| formula | symmetry | theory | result |
|---|---|---|---|
| Ti₂MoTe₂S₄ | R-3m | r²SCAN+rVV10 | unit-cell volume (hexagonal axes) 1153 Å³; number of formula units Z 6; volume per atom 21.36 Å³ |
| AlB2 | P6/mmm | DFT (PBE) | volume of the unit cell (Z = 1) 25.66 Å³; volume per atom 8.553 Å³ |